KPdF3 (space group I4/mcm) / r2SCAN / calculated least direct gap: 2.05 eV
MnCo2Ru (space group F-43m) / r2SCAN / density: 9.05 g/cm³ / cohesive energy: 4.68 eV/atom / states at Fermi level: 0.52 per eV per atom
PtSe (space group P4_2/mmc) / r2SCAN / energy of formation: -0.38 eV per atom
Zr4C3N (space group R-3m) / PBE / density of states within about 0.4 eV of the Fermi level: 0.174 states/eV per atom
Cs2Ra2V3F12 (space group R-3) / r2SCAN+rVV10 / density: 5.82 g/cm³ / cohesive energy: 4.98 eV/atom
SnAsSe3 (space group R-3), sheet, 1 layer / rev-vdW-DF2 / cleavage energy: 0.25 J/m²
LiF (space group P42/mnm), compare: structure / PBE against the same structure / energy in PBE above the lower structure in its try's report: -1 meV per atom
diamond (carbon), -0.8% isotropic strain within the (001) plane / PBEsol (remark: without LO-TO splitting) / top optical phonon: 1331 cm⁻¹ [experimental value: unstrained C (diamond, Fd-3m): highest zone-centre phonon 1332 cm⁻¹ (single crystal, T2g, Raman)]
Tc2MnSi (space group Fm-3m) / LDA / depth of absorption at 30.4 nm by TDDFT: 14.9 nm / depth of absorption at 58.4 nm by TDDFT: 6.9 nm / reflectance at 30.4 nm by TDDFT: 0.67 % / reflectance at 58.4 nm by TDDFT: 21.6 %
BiSbSeTe2, two-dimensional crystal / r2SCAN+rVV10 / calculated band gap: 0.98 eV
lithium aluminum disulfide (space group I-42d) / LDA / reflectance at 58.4 nm by TDDFT: 5.8 % / reflectance at 30.4 nm by TDDFT: 0.15 % / depth of absorption at 58.4 nm by TDDFT: 26.6 nm / depth of absorption at 30.4 nm by TDDFT: 421.0 nm
SrSn5 (space group Immm) / r2SCAN / calculated band gap: 0.00 eV
YRuB2 (space group Pnma) / r2SCAN / calculated band gap: 0.00 eV [experimental value: band gap 0 eV (LuRuB2 type, a metal, no gap)]
niobium triselenide (space group Immm) / r2SCAN+rVV10 / density: 6.08 g/cm³ / energy above competing phases: 48 meV/atom / cohesive energy: 4.47 eV/atom / states at Fermi level: 0.28 per eV per atom [experimental value: NbSe3 (monoclinic, Pm): density 6.406 g/cm³]
CsKSn2F6 (space group R3) / r2SCAN+rVV10 / volume: 20.8 Å³ per atom
tellurium disulfide (space group C2) / DD-r2SCANH with spin-orbit coupling / excess of the least direct gap over the band gap by DD-r2SCANH: 0.38 eV
cobalt pyroborate (space group C2) / r2SCAN+U / density: 3.01 g/cm³ / energy above competing phases: 138 meV/atom
Hg4Te3Se (space group P-43m), temperature: 300, doping: 20 / scattering in proportion to the density of states in r2SCAN with spin-orbit coupling / Seebeck coefficient with 10²⁰ electrons per cm³ at 300 K, with scattering in proportion to the density of states: 0 μV/K / Seebeck coefficient with 10²⁰ holes per cm³ at 300 K, with scattering in proportion to the density of states: 45 μV/K
Mg4SnGeSi2O12 (space group P1) / LDA / hole mass (harmonic mean over directions): 4.103 m_e
CaTi2Pb2 (space group P4/nmm) / r2SCAN / density of states within about 0.2 eV of the Fermi level: 1.294 states/eV per atom
Li6Pb2O5 (space group C2/m) / r2SCAN / volume: 12.6 Å³ per atom
sodium niobium oxide (space group Im-3) / r2SCAN / density: 4.61 g/cm³ / energy above competing phases: 11 meV/atom / cohesive energy: 5.94 eV/atom [experimental value: NaNbO3 (Pbcm): density 4.57 g/cm³ (theoretical (X-ray) density)]
Be5Se4I2 (space group P-4m2) / r2SCAN+rVV10 / density: 4.49 g/cm³ / energy above competing phases: 23 meV/atom / cohesive energy: 3.85 eV/atom
CaBN (space group C2/m) / r2SCAN / density: 2.65 g/cm³ / cohesive energy: 5.39 eV/atom / states at Fermi level: 0.192 per eV per atom
rubidium pentafluoroaluminate (space group P4/mmm) / r2SCAN / centre of the filled Rb p states: -6.85 eV
HfBCl (space group P-3m1) / r2SCAN+rVV10 / density: 8.24 g/cm³ / cohesive energy: 6.26 eV/atom / states at Fermi level: 0.20 per eV per atom
NbSb (space group P-6m2) / r2SCAN / density: 8.40 g/cm³ / energy above competing phases: 125 meV/atom / cohesive energy: 4.72 eV/atom / states at Fermi level: 0.22 per eV per atom
YPd2Cd (space group Fm-3m) / PBEsol / energy of formation: -0.73 eV per atom
Sm4N2Se3 (space group C2/m) / r2SCAN (remark: 4f moments left out) / net moment: 0.00 μB per atom
magnesia, (110) in-plane biaxial strain of +2%, no out-of-plane cell relaxation / vdW-DF / calculated band gap: 3.98 eV [experimental value: unstrained MgO (Fm-3m): band gap 7.8 eV (direct)]
SbB5As4O20 (space group I-4) / r2SCAN, static, by perturbation theory / powder-averaged static d: 3.14 pm/V / largest static d for like polarisations: 4.29 pm/V
Cs2TiS3 (space group Cmcm) / HSEsol / volume: 30.1 Å³ per atom